CdI2-type VCl2 [#164]
functional: r2SCAN+D3
remark: in its own antiferromagnetic order
net spin moment: 0.00 μ_B/atom

MgAl2S4 [#82]
functional: r2SCAN meta-GGA
electron effective mass m*: 0.46 m_e

Fr2BaSrF6 [Fm-3m], +1% biaxial strain in the (111) plane
functional: PET-MAD-S 1.6 (machine-learned potential)
softest optical mode frequency at q = 0 (negative if unstable): -44.92 1/cm

amorphous La2O3, Zn on La's site, mean over sites
functional: r2SCAN meta-GGA
remark: the same calculation in HSE06 failed its lab check; a learned potential made the glass
charge-state transition level (-/0) referenced to the VBM: 0.16 eV